Computed values

compound; symmetry; system; method; remark; result; experiment
SrSc5In3; P63/mcm; -; DFT-r2SCAN; -; total magnon bandwidth W_mag 246 meV; -
Mg8Au6Al; R-3; -; DFT-r2SCAN; -; "CIE L* 85; CIELAB a* -2; CIE 1976 b* coordinate 2; chroma C* 2"; -
KZnSnTe3; P21/m; -; r2SCAN+rVV10; -; "potassium 3p occupation number per atom 6.0; centre of gravity of the occupied K 3p states with respect to the Fermi energy -14.49 eV; zinc 3d occupation number per atom 10; centre of gravity of the occupied Zn 3d states with respect to the Fermi energy -7.25 eV; tin 5s occupation number per atom 1.7; centre of gravity of the occupied Sn 5s states with respect to the Fermi energy -6.54 eV"; -
MgV5O10; P1; -; r2SCAN+U; -; "elastic constant C24 -19.4 GPa; elastic constant C25 7.3 GPa; elastic constant C26 -8.8 GPa; elastic constant C34 -1.7 GPa; elastic constant C35 1.6 GPa; elastic constant C36 -12.5 GPa"; -
NiMn2Se4; C2/m; -; r2SCAN + spin-orbit coupling; -; "hardness parameter κ 1.16; theoretical maximum energy product 55 kJ/m³; net spin magnetization 0.53 T"; -
Ni3GeS4; Pmm2; -; DFT-HSE06; doubtful: it includes the strain energy of another functional's geometry; energy difference ΔE with respect to the I-42m ordered configuration 30.48 meV/atom; -
Ni15PdSb4; P4/mmm; -; DFT-r2SCAN; -; magnetic moment 0.09 μB per atom; -
Au4H4SeS3; Cm; (100)-plane biaxial strain: -0.8%; r2SCAN+D3(BJ)-ATM; -; "energy difference ΔE with respect to the unstrained lattice 0.122 meV/atom; half-trace of the in-plane stress tensor (compression negative) -0.126 GPa"; -
suredaite (PbSnS3); -; -; r2SCAN+rVV10; -; "ΔE_hull 0.0 meV/atom; cohesive energy (E_coh) 3.76 eV per atom; ρ 5.96 g/cm3; ΔH_f (incl. SOC) -0.549 eV per atom"; density = 6.01 g/cm³ (orthorhombic, calculated from X-ray cell)
amorphous La2Si2O7; -; O vacancy, mean over sites, Fermi level at the valence band's top, against O2 molecules; DFT-HSE06; "this method failed its lab check; a learned potential made the glass"; "defect formation energy E_f in the +2 charge state -2.27 eV; defect formation energy E_f in the +1 charge state 2.39 eV; defect formation energy E_f in the 0 charge state 5.21 eV; defect formation energy E_f in the -1 charge state 10.48 eV; defect formation energy E_f in the -2 charge state 16.05 eV"; -
Na2OsCl6; R-3; -; optPBE-vdW; -; largest local spin magnetic moment μ_spin 1.454 μ_B; -
Ba2Pt2Zn; Fdd2; -; DFT-r2SCAN; -; "bare conduction-electron plasma energy E_p 2.43 eV; lowest of the three principal unscreened plasma energies 2.05 eV; lowest plasmon frequency 9.39 eV; negative of the ratio of the real to the imaginary part of the permittivity at 633 nm 0.14; solar absorptivity of the opaque material 48 %; daylight transmittance of a 10 nm film 41 %"; -
C8H8Cl4N4Pt; Cmce; -; r2SCAN+rVV10 shifted to the HSE06 gap; -; "direct absorption onset at α = 1 μm⁻¹ 3.68 eV; calculated absorption onset relative to the band gap 0.19 eV; direct absorption onset at α = 10 μm⁻¹ 4.22 eV; direct absorption coefficient at 589 nm 0.00 per μm; η_max of an ideal 0.5 μm thick solar cell (direct transitions only) 0.9 %"; -
PtB2S4O16; P-1; (100) surface, ending in O over SO2, from the bulk band edges; r2SCAN+rVV10; -; surface ionization potential 7.65 eV; -
Cs4TeSeS4; Cm; -; r2SCAN+D3(BJ)-ATM; -; "mean high-frequency relative permittivity 4.245; mean long-wavelength refractive index 2.060"; -
ScIr2O6; P-31m; -; DFT-r2SCAN; -; "Sc 3d PDOS at E_F (states/eV/Sc atom) 0.079; Ir 5d PDOS at E_F (states/eV/Ir atom) 1.13; O 2p PDOS at E_F (states/eV/O atom) 0.28"; -
Mg2WMoO6; P21/c; -; r2SCAN+U; -; "ΔE_hull 83 meV/atom; ρ 6.52 g/cm3"; -
vanadium diphosphide; C2/m; -; r2SCAN + spin-orbit coupling; The undoped crystal's own electrons and holes change the coefficient by 10 μV/K or more up to 10²¹ per cm³ at 300 K, up to 10²¹ at 600 K and up to 10²¹ at 900 K, and the second set's often at heavier doping and lower temperature too. Those values, of which some even have their sign reversed, hang on the overlap, and on giving electrons and holes the same relaxation time. r2SCAN can close a real gap. HSE06 gives these bands no gap; "S (undoped, highest-σ direction, 300 K) -31 uV/K; S (undoped, highest-σ direction, 600 K) -58 uV/K; S (undoped, highest-σ direction, 900 K) -62 uV/K; Seebeck coefficient α without doping (second most conductive axis, T = 300 K) 22 uV/K; Seebeck coefficient α without doping (second most conductive axis, T = 600 K) 26 uV/K; Seebeck coefficient α without doping (second most conductive axis, T = 900 K) 34 uV/K"; -
K2Na2Sm4Ta2O13; C2/c; -; DFT-r2SCAN; -; "electron DOS mass m_de 0.67 m_e; CB effective density of states at 300 K 1.4e+19 cm⁻³; ΔE to next CB 0.31 eV; hole effective mass 3.6 m_e; hole DOS mass m_dh 5.4 m_e; effective DOS N_v (T = 300 K) 3.1e+20 cm⁻³"; -
Ba2CaPd2; Immm; -; DFT-r2SCAN; -; "interband ε_2 at 0.5 eV 29; interband ε_2 at 0.75 eV 22; interband ε_2 at 1 eV 23; interband ε_2 at 1.25 eV 19; interband ε_2 at 1.5 eV 16; interband ε_2 at 2 eV 12"; -
cubic Y2O3; Ia-3; F on O's site next to Ge on Y's site; DFT-r2SCAN; -; "(0/+2) level relative to the valence band maximum 2.55 eV; (-1/0) level relative to the valence band maximum 3.85 eV; (-2/-1) level relative to the valence band maximum 4.26 eV"; -
CuAgGa4; P4/mmm; -; DFT-r2SCAN; -; "interband ε_2 at 0.5 eV 57; interband ε_2 at 0.75 eV 40; interband ε_2 at 1 eV 53; interband ε_2 at 1.25 eV 38; interband ε_2 at 1.5 eV 30; interband ε_2 at 2 eV 33"; -
Th2Ta2ON4S2; I4/mmm; temperature: 300; DFT-r2SCAN; -; r2SCAN BTE lattice thermal conductivity along c at 300 K 4.23 W/m·K; -
Sc2Co2Si2C; C2/m; -; DFT-r2SCAN; -; "elastic constant C44 118 GPa; elastic constant C55 84.2 GPa; elastic constant C66 82.7 GPa; elastic constant C15 19.2 GPa; elastic constant C25 9.2 GPa; elastic constant C35 -0.6 GPa"; -
IrGeAs(001) surface; Pmn21; -; DFT-r2SCAN; -; E_surf 1.63 J m⁻²; -
magnesium cyanamide; R-3m; pressurized to 16 GPa; DFT-PBEsol; -; lowest zone-center optical phonon frequency (negative if imaginary) 305.4 cm-1; -
K2MnBr2F2; I4/mmm; -; DFT-HSE06; -; calculated energy band gap 5.20 eV; -
SnTa3(PO4)6; R3; -; DFT-r2SCAN; -; "average Bader charge of Sn 2.80 e; average Bader charge of Ta 3.05 e; average Bader charge of P 3.93 e; average Bader charge of O -1.48 e"; -
HgO2; C2/m; -; r2SCAN+rVV10; -; splitting of the top two valence bands 2.59 eV; -
Ba3Ti2O7; I4/mmm; -; DD-r2SCANH; -; calculated energy band gap 3.82 eV; -
zirconium molybdate; C2/m; -; r2SCAN+rVV10 and r2SCAN; -; "Froehlich coupling parameter of the electron polaron 2.83; polaronic binding energy of a conduction electron 200 meV; m*_pol (electron) 2.0 m_e; valence-band Fröhlich constant 4.17; hole polaron binding energy 309 meV; hole polaron effective mass 7.3 m_e"; -
BaGa2Sb2O7; R32; -; the Bethe-Salpeter equation (on r2SCAN's bands); -; "lowest singlet exciton binding energy from the Bethe–Salpeter equation 0.989 eV; energy of the first bright exciton relative to the lowest singlet exciton 0.000 meV; E(first non-dark singlet) − E(S_1) 0.000 meV; total oscillator strength f_tot of the first bright exciton 4.57 per nm³; first bright exciton's oscillator strength in its most strongly absorbed polarisation 6.9 per nm³; singlet–triplet exchange splitting of the lowest exciton 600.2 meV"; -